First-principles data

| Formula | Space group | experiment | Method | Result |
|---|---|---|---|---|
| CrCuSrSe3 | P21/m | - | r2SCAN | magnetic moment 0.00 μB per atom |
| Sr3Sb2O | Pbam | - | r2SCAN+rVV10 | atomic volume 28.9 Å3/atom |
| Pu2Cs3Br5Cl2 | I4/mmm | - | r2SCAN+rVV10 | calculated VBM–CBM gap 0.00 eV |
| Pt4Rh7Ru | P-3m1 | - | r2SCAN | atomic volume 14.2 Å3/atom |
| Au2Mg3Ge | P4/mmm | - | r2SCAN | unscreened Drude ħω_p 8.82 eV; smallest principal Drude plasma energy ħω_p 8.24 eV; lowest plasmon frequency 11.53 eV; plasmonic figure of merit −ε′/ε″ at 633 nm 3.1; solar absorptance αs (opaque) 13 %; visible transmittance T_vis at a film thickness of 10 nm 29 % |
| Ge4P3 | R-3m | - | r2SCAN+rVV10 | C_abs/V of a small sphere in water (400–700 nm) 6.1 μm²/μm³; C_abs/V of a small sphere in water (700–1350 nm) 2.4 μm²/μm³ |
| Cd2OS | I-42d | - | r2SCAN | percent change in lattice parameter a per 1% change in volume 0.34; percent change in lattice parameter c per 1% change in volume 0.32 |
| Na2FeAsO7C | P21/m | - | r2SCAN+U | atomic volume 13.2 Å3/atom |
| Al4Au3Sr2As | P-4m2 | - | HSE06 | ΔHf -0.62 eV per atom |
| FeTa2O6 | P42/mnm | ordered moment 4.08 μB (for Fe) | PBE0 | highest spin moment of any atom 3.700 μ_B |
| GaPtSi | P4/nmm | - | r2SCAN | Si 3p electron count per atom (filled states) 2.6; Si 3p-band center vs. EF (occupied states) -4.68 eV |
| NiBi2O6 | P42/mnm | - | r2SCAN+U | bulk modulus B0 154 GPa |